DFT results

Q: What does r²SCAN give for Co₅Ni₃ (space group Cmmm, orthorhombic)?
A: The resistivity times mean free path along worst axis is 7.77 ×10⁻¹⁶ Ω m² and the spin polarisation of current is 68 %.

Task: estimate the LDA result for CaCu2SiAs (space group I4mm).
Answer: energy of formation -0.5 eV/atom